We ran DFT-r2SCAN on double perovskite Ba$_2$NiWO$_6$ and found that its M$_{tot}$ is 0.00 μB per formula unit.

When cubic perovskite LiSrF$_3$ is calculated with r²SCAN+rVV10, the magnetic moment per formula unit is 0.00 μB.

We ran DFT-r2SCAN on LiMgAl4V6O16 (R-3m) (remark: the magnetic order is undecided) and found that its total spin moment is 0.00 μB/formula unit.

We ran r²SCAN+rVV10 on Ba$_2$CuSnO$_5$ (P4/mmm, No. 123) and found that its total spin moment is 0.00 μB per formula unit.

When ScHf$_2$O$_6$ (P4$_2$/mnm, No. 136) is calculated with DFT-PBE, the total magnetic moment per formula unit is 0.70 μB.

We ran r²SCAN+D4 on Sb(TeO3)Cl (Pnma) and found that its total magnetic moment is 0.00 μB per formula unit.

When LiCo2(PO4)2 (C2) is calculated with r²SCAN+U, the magnetic moment is 0.00 μB per formula unit.

When Re$_2$Be$_3$Si (P6$_3$/mmc, No. 194) is calculated with DFT-r2SCAN, the magnetic moment per formula unit is 0.00 μB.

When SrCN$_2$ (I4/mcm, No. 140) is calculated with DFT-r2SCAN, the magnetic moment is 0.00 μB per formula unit.

We ran SCAN+rVV10 on SrVMnP$_2$ (I$\bar{4}$m2, No. 119) (remark: doubtful) and found that its total magnetic moment per formula unit is 1.80 μB.

We ran DFT-PBEsol on triclinic manganese tungstate (P-1, triclinic) (remark: not the ground state; doubtful: two programs disagree under PBEsol) and found that its net moment is 5.00 μB/formula unit.

When Rb$_2$LiCoF$_6$ (P6$_3$mc, No. 186) is calculated with r²SCAN+U (remark: the magnetic order is undecided), the magnetic moment is 0.00 μB per formula unit.